First-principles data

[DFT-r2SCAN] Au2Ag2Pd (P-1, triclinic): calculated electronic band gap = 0.00 eV